First-principles data

orthorhombic TiCuZnCd (Pmmm, no. 47), using the TiCuZnAl cell parameters
functional: GGA-PBEsol
lowest optical phonon at the zone centre (negative if imaginary): 109.4 cm⁻¹

rhombohedral NaBi₂TaO₆ (R3, no. 146), +3% (101̄0) biaxial strain
functional: r²SCAN
lowest optical phonon at the zone centre (negative if imaginary): 70.58 cm⁻¹
mean electronic relative permittivity: 4.842
long-wavelength refractive index (mean over directions): 2.200